| Compound | Space group | Theory | Result |
|---|---|---|---|
| SmAm4Se5 | R-3m | r2SCAN+rVV10 | unit cell volume (hexagonal axes, Z = 3) 793.8 Å³; volume per atom 26.46 Å³ |
| KBaGeP₂ | Fmmm | r²SCAN | unit cell volume (40 atoms) 1232 Å³; volume per atom 30.81 Å³ |
| InGa4N5 | R3m | r²SCAN | unit cell volume (hexagonal axes) 365.4 Å³; number of atoms in the cell 30 |
| La₆Au₅Sn | Cmmm | r²SCAN | unit cell volume (Z = 2) 660.0 Å³ |
| PtCdIn | I4/mmm | GGA-PBE | unit cell volume 269.0 Å³; number of formula units Z 4; volume per atom 22.42 Å³ |
| CsMgZn3Sb3 | Pmm2 | r²SCAN | unit cell volume (Z = 1) 231.5 Å³ |
| Pb₃SnSe₄ | C2/m | r²SCAN | unit cell volume (Z = 2) 463.0 Å³ |
| NaTiBO₄ | I-4 | r²SCAN | unit cell volume (14 atoms) 175.8 Å³ |